{"compound": "InGa4As5", "space_group": "R3m", "method": "DFT (PBE)", "unit cell volume (hexagonal axes, 30 atoms) [Å³]": 747.4, "volume per atom [Å³]": 24.91}
{"compound": "Ni2CoFe", "space_group": "Pmm2, no. 25", "method": "DFT (PBE)", "unit cell volume (8 atoms) [Å³]": 88.97}
{"compound": "hexagonal GST124", "space_group": "R-3m, no. 166", "method": "r²SCAN+D4", "unit cell volume (hexagonal axes, 21 atoms) [Å³]": 654.6, "volume per atom [Å³]": 31.17}
{"compound": "In2STe2", "space_group": "I4_1md, no. 109", "method": "DFT (r2SCAN)", "unit cell volume [Å³]": 822.9, "number of atoms in the cell": 20}
{"compound": "CuAu3I4", "space_group": "R-3m, no. 166", "method": "DFT (PBE)", "unit cell volume (hexagonal axes) [Å³]": 638.5, "number of atoms in the cell": 24}
{"compound": "La2Pt2Pb", "space_group": "P4/mbm", "method": "DFT (r2SCAN)", "unit cell volume (10 atoms) [Å³]": 252.7}
{"compound": "GdCu3O6H6Cl3", "space_group": "P-3m1, no. 164", "method": "DFT (r2SCAN)", "unit cell volume [Å³]": 224.8, "number of atoms in the cell": 19, "volume per atom [Å³]": 11.83}
{"compound": "BiSrBaI", "space_group": "R3m, no. 160", "method": "DFT (LDA)", "unit cell volume (hexagonal axes, 12 atoms) [Å³]": 484.6}
{"compound": "PtTlLiF6", "space_group": "P-31c, no. 163", "method": "DFT (r2SCAN)", "unit cell volume [Å³]": 292.9, "number of formula units Z": 2, "volume per atom [Å³]": 16.27}
{"compound": "Al3GaP4", "space_group": "Amm2", "method": "r²SCAN+D3(BJ)", "unit cell volume [Å³]": 339.3, "number of formula units Z": 2, "volume per atom [Å³]": 21.21}
{"compound": "HgGaAlSe3Te", "space_group": "P1", "method": "DFT (PBEsol)", "unit cell volume (7 atoms) [Å³]": 189.1}
{"compound": "TiBiS2", "space_group": "R-3m, no. 166", "method": "DFT (r2SCAN)", "unit cell volume (hexagonal axes, Z = 3) [Å³]": 264.8}
{"compound": "NbZrBa2O6", "space_group": "P4/mmm, no. 123", "method": "DFT (PBE)", "unit cell volume (10 atoms) [Å³]": 146.4}
{"compound": "Rh2CuAl3", "space_group": "P3m1", "method": "DFT (PBEsol)", "unit cell volume (6 atoms) [Å³]": 83.53, "volume per atom [Å³]": 13.92}
{"compound": "RuCo2Ti3Si3", "space_group": "Cm, no. 8", "method": "PET-OMat-S (machine-learned potential)", "unit cell volume (18 atoms) [Å³]": 273.8}
{"compound": "AlIn2GaO6", "space_group": "P-6m2", "method": "DFT (PBE)", "unit cell volume [Å³]": 116.1, "number of atoms in the cell": 10, "volume per atom [Å³]": 11.61}
{"compound": "AlInPSb", "space_group": "Pmm2, no. 25", "method": "PET-OMat-S (machine-learned potential)", "unit cell volume [Å³]": 330.6, "number of atoms in the cell": 12, "volume per atom [Å³]": 27.55}
{"compound": "CsCl-type RuSi", "space_group": "Pm-3m", "method": "hybrid DFT (HSE06)", "unit cell volume (Z = 1) [Å³]": 24.38}
{"compound": "Co3PdPt2", "space_group": "P3m1, no. 156", "method": "DFT (PBEsol)", "unit cell volume (Z = 1) [Å³]": 77.95}
{"compound": "AlLuF6", "space_group": "R-3, no. 148", "method": "DFT (r2SCAN)", "unit cell volume (hexagonal axes) [Å³]": 340.8, "number of atoms in the cell": 24}
{"compound": "SnBeAg2Te4", "space_group": "I-4, no. 82", "method": "DFT (r2SCAN)", "unit cell volume (Z = 2) [Å³]": 485.3}
{"compound": "PZT 50/50", "space_group": "P4mm, no. 99", "method": "hybrid DFT (HSE06)", "unit cell volume [Å³]": 138.0, "number of atoms in the cell": 10, "volume per atom [Å³]": 13.80}
{"compound": "antifluorite magnesium silicide", "method": "DFT (r2SCAN)", "unit cell volume (Z = 4) [Å³]": 253.4}
{"compound": "CaAuCuSi2", "space_group": "F222", "method": "r²SCAN+D3(BJ)", "unit cell volume [Å³]": 342.3, "number of atoms in the cell": 20}